Computed values

According to HSE06 with spin-orbit coupling where it matters, over all directions, In$_3$AsSe$_6$ [P-1] has a CBM effective mass of 0.31 m_e.
At the PBEsol+D3(BJ) level, CsBaGaCl$_6$ [P312] shows a CBM effective mass of 0.76 m_e.